Computed values

According to HLE16, VCoGe in F-43m has an extraordinary minus ordinary refractive index of 0.000.
At the DFT-PBEsol level, ordered VCoSi₀.₂₅Ge₀.₇₅ in P4̄3m shows an extraordinary minus ordinary refractive index of 0.000.